Computed values

## MgAl2SiN4 in I-42m, at 300 K
r2SCAN results
lattice thermal conductivity: 120 W/(m K)
isotopically pure lattice thermal conductivity: 130 W/(m K)
lattice thermal conductivity in 100 nm grains: 50 W/(m K)
lattice thermal diffusivity: 52 mm²/s
isochoric heat capacity: 2.37 MJ/(m³ K)
heat capacity weighted anharmonic linewidth percent of frequency: 0.23

## Cu2ZnSiS2Te2 in C2
HSE06 results
calculated smallest direct gap: 1.798 eV

## hexagonal zirconium monoxide, holes
HSE06+SOC results
highest power factor over relaxation time (with a coefficient of at least 100 microvolt per K, 900 K): 22 ×10¹⁰ W/(m K² s)

## cubic double perovskite BYNO
HSE06 with spin-orbit coupling where it matters, over all directions results
mean electron mass: 0.77 electron masses

## LaMgFeSnO₆ in #7
r2SCAN+U results
electrons per atom (filled shells, La 5d): 1.2
band centre from the valence band top (filled shells, La 5d): -2.86 eV
electrons per atom (filled shells, La 4f): 0.2
band centre from the valence band top (filled shells, La 4f): -1.89 eV
electrons per atom (filled shells, Fe 3d): 5.6
band centre from the valence band top (filled shells, Fe 3d): -5.56 eV

## CaSn4Te5 in I4/mmm, holes
r2SCAN+SOC results
remark: The undoped crystal's own electrons and holes change the coefficient by 10 μV/K or more up to 10¹⁹ per cm³ at 600 K and up to 10¹⁹ at 900 K, and the second set's often at heavier doping and lower temperature too. Those values hang on the gap, and on giving electrons and holes the same relaxation time. r2SCAN usually makes a gap too narrow. HSE06 gives these bands a gap of 0.32 eV
highest power factor over relaxation time (300 K): 16 ×10¹⁰ W/(m K² s)
highest power factor over relaxation time (600 K): 43 ×10¹⁰ W/(m K² s)
highest power factor over relaxation time (900 K): 72 ×10¹⁰ W/(m K² s)

## Ti₂WRh₉ in #123
r2SCAN results
bulk modulus: 269 GPa

## AlSiO3 in P-31m, holes
r2SCAN+SOC results
highest power factor over relaxation time (300 K): 6.7 ×10¹⁰ W/(m K² s)
highest power factor over relaxation time (600 K): 26 ×10¹⁰ W/(m K² s)
highest power factor over relaxation time (900 K): 46 ×10¹⁰ W/(m K² s)

## CsLiHgSe₂ in #119
PET-OMat-S+D3(BJ) (machine-learned potential) results
lowest optical phonon at the zone centre (negative if imaginary): 44.13 cm⁻¹

## CsAuZnTeSe in #12
HSE06 results
calculated band gap: 2.63 eV

## Ni₄PdPt₃ in #123
r2SCAN results
unscreened plasma energy of free electrons: 6.19 eV
least unscreened plasma energy over polarisations: 6.00 eV
plasmonic quality −ε1/ε2 at 633 nm: 0.77
sunlight absorbed by an opaque piece: 27 %
daylight through a 10 nm film: 25 %
width of hyperbolic range: 0.00 eV

## Sn₆As₂TeS₃ in #12
r2SCAN+rVV10 results
field gradient Vzz (As): -3.52 ×10²¹ V/m²
field gradient's asymmetry (As): 0.60
quadrupole coupling size (As): 26.5 MHz
highest NQR line (As): 14.0 MHz
field gradient Vzz (Te): 16.3 ×10²¹ V/m²
field gradient's asymmetry (Te): 0.47

## Hf₆MoZn₅ in #65
r2SCAN results
unscreened plasma energy of free electrons: 2.61 eV
least unscreened plasma energy over polarisations: 2.03 eV
lowest plasmon: 16.64 eV
sunlight absorbed by an opaque piece: 46 %
daylight through a 10 nm film: 18 %
width of hyperbolic range: 0.00 eV

## zinc-blende boron nitride in #216, diffusion of interstitial F, 1+ charge state
r2SCAN results
remark: r2SCAN's barrier changed by +0.38 eV from the smaller supercell to the larger, so it may not be converged in the cell's size
migration barrier (in all three dimensions): 1.57 eV

## AgSe₂ in #12
r2SCAN+rVV10 results
states at the Fermi level per eV per atom of its element (Ag 4d): 0.041
states at the Fermi level per eV per atom of its element (Se 4p): 0.22

## rock-salt scandium bismuthide in #225, electrons
r2SCAN+SOC results
remark: The undoped crystal's own electrons and holes change the coefficient by 10 μV/K or more up to 10²¹ per cm³ at 300 K, up to 10²¹ at 600 K and up to 10²¹ at 900 K, and the second set's often at heavier doping and lower temperature too. Those values hang on the overlap, and on giving electrons and holes the same relaxation time. r2SCAN can close a real gap. HSE06 gives these bands no gap
Seebeck coefficient at 900 K (doping 1e+18 per cm³): -16 μV/K
Seebeck coefficient at 900 K (doping 1e+19 per cm³): -16 μV/K
Seebeck coefficient at 900 K (doping 1e+20 per cm³): -16 μV/K
Seebeck coefficient at 900 K (doping 1e+21 per cm³): -20 μV/K